According to r2SCAN+U, CeTiF₇ (space group P2₁, monoclinic) has an energy above hull of 5 meV/atom and a density of 3.81 g/cm³.
At the DFT-r2SCAN level, Ba₇Zr(BO₃)₆ (space group R3̄, rhombohedral) shows a mean on site force constant (Ba) of 101 N/m, a mean on site force constant (Zr) of 375 N/m, a mean on site force constant (B) of 595 N/m and a mean on site force constant (O) of 281 N/m.
According to DFT-r2SCAN, Ba2Cd(OH)6 (space group P21/c) has a mean Bader basin volume (Ba) of 23.6 Å³, a mean Bader basin volume (Cd) of 14.6 Å³, a mean Bader basin volume (O) of 15.9 Å³ and a mean Bader basin volume (H) of 2.3 Å³.
According to DFT-r2SCAN, MgZr4C3 (space group R-3m) has a mean Bader charge (Zr) of 1.59 e and a mean Bader charge (C) of -2.10 e.